Calculated properties

Crystal, Space group, Method, Remark, Result
LaGaO3, Imma, r2SCAN+D3(BJ), -, volume of the conventional unit cell 233.6 Å³; number of atoms in the cell 20
Pt5In2Ga, Pbam, GAM, -, volume of the conventional unit cell 268.8 Å³; number of atoms in the cell 16
2H-WS2, P63/mmc, PET-OMat-S+D3(BJ) (machine-learned potential), -, volume of the conventional unit cell 105.8 Å³; number of atoms in the cell 6
Cd3HgSe4, I-42m, DFT (PBEsol), -, volume of the conventional unit cell 452.8 Å³; number of formula units Z 2
Ba3CaS4, Cmmm, GAM, -, volume of the conventional unit cell 503.8 Å³; number of formula units Z 2
Li3Ni7TiO11, Cm, DFT (r2SCAN), -, volume of the conventional unit cell (44 atoms) 388.5 Å³; volume per atom 8.830 Å³
TiCoSi, P6_3mc, LAK, -, volume of the conventional unit cell 80.25 Å³; number of formula units Z 2
Ag5FI4, I4/mmm, DFT (PBEsol), -, volume of the conventional unit cell 521.3 Å³; number of formula units Z 2; volume per atom 26.07 Å³
InAlBN3, P3m1, AM05, -, volume of the conventional unit cell (Z = 1) 62.86 Å³
Y3CBi, Cmcm, DFT (r2SCAN), -, volume of the conventional unit cell (20 atoms) 486.8 Å³
CuMnF6, P-1, r2SCAN+U, -, volume of the conventional unit cell 91.60 Å³; number of formula units Z 1
BaCa7Mn15BeP16, P3m1, DFT (r2SCAN), -, volume of the conventional unit cell (Z = 1) 787.6 Å³
MnZrO3, R3c, r2SCAN+U, -, volume of the conventional unit cell (hexagonal axes) 366.6 Å³; number of formula units Z 6
Cd3ZnSe2Te2, R3m, DFT (r2SCAN), -, volume of the conventional unit cell (hexagonal axes) 727.6 Å³; number of formula units Z 3; volume per atom 30.32 Å³
Y2O3, Pbca, DFT (PBEsol), -, volume of the conventional unit cell 561.3 Å³; number of formula units Z 8
TlGeSbTe3, P3m1, r2SCAN+rVV10, -, volume of the conventional unit cell (6 atoms) 185.9 Å³
NbW3S8, Cmcm, GFN1-xTB (tight binding), -, volume of the conventional unit cell 807.8 Å³; number of atoms in the cell 48
Zr6N, P-31m, HSE12s, -, volume of the conventional unit cell (Z = 1) 144.6 Å³
Ca2Pd2In, C2/c, DFT (PBEsol), -, volume of the conventional unit cell 447.3 Å³; number of formula units Z 4
Ru2CoAgAl6, Amm2, DFT (r2SCAN), -, volume of the conventional unit cell (Z = 2) 274.8 Å³; volume per atom 13.74 Å³
SiO(SO3), Pnma, r2SCAN+rVV10, -, volume of the conventional unit cell (24 atoms) 336.0 Å³
CdCoO3, Pnma, DFT (r2SCAN), -, volume of the conventional unit cell (20 atoms) 199.0 Å³
Ge2Sn2Si3C, Amm2, PET-MAD-S 1.6 (machine-learned potential), -, volume of the conventional unit cell (Z = 2) 342.8 Å³
TiWB4, P6/mmm, DFT (r2SCAN), -, volume of the conventional unit cell (Z = 1) 51.42 Å³; volume per atom 8.570 Å³
Ti8GeSi7, P-1, DFT (r2SCAN), -, volume of the conventional unit cell 476.2 Å³; number of formula units Z 2
Pb5S2Se3, I4/mmm, DFT (LDA), -, volume of the conventional unit cell 533.0 Å³; number of formula units Z 2
V2Mn3CoSi2, R3m, optB88-vdW, -, "volume of the conventional unit cell (hexagonal axes, 24 atoms) 269.3 Å³"
L12 FeCu3, Pm-3m, DFT (r2SCAN), not the ground state, volume of the conventional unit cell 47.41 Å³; number of formula units Z 1; volume per atom 11.85 Å³
MgNbCuNi, F-43m, LAK, -, volume of the conventional unit cell 237.6 Å³; number of atoms in the cell 16; volume per atom 14.85 Å³
hcp Cu, P63/mmc, DFT (PBE), -, volume of the conventional unit cell 24.19 Å³; number of atoms in the cell 2; volume per atom 12.10 Å³
NbSeSBr2, Cm, PET-OMAD-S+D3(BJ) (machine-learned potential), -, volume of the conventional unit cell (Z = 4) 449.6 Å³
Nb3W2, I4/mmm, DFT (r2SCAN), -, volume of the conventional unit cell (10 atoms) 170.4 Å³; volume per atom 17.04 Å³